{"formula": "monoclinic Mg2Cd2TeSe3", "sg": "#5", "xc": "r2SCAN+rVV10", "field gradient Vzz (Te) [×10²¹ V/m²]": -11.0, "field gradient's asymmetry (Te)": 0.86}
{"formula": "BaMgCoF6", "sg": "C2/c", "xc": "r2SCAN+U", "field gradient Vzz (Ba) [×10²¹ V/m²]": -6.95, "field gradient's asymmetry (Ba)": 0.02, "quadrupole coupling size (Ba) [MHz]": 39.7, "highest NQR line (Ba) [MHz]": 19.8, "field gradient Vzz (Mg) [×10²¹ V/m²]": -0.093, "field gradient's asymmetry (Mg)": 0.83}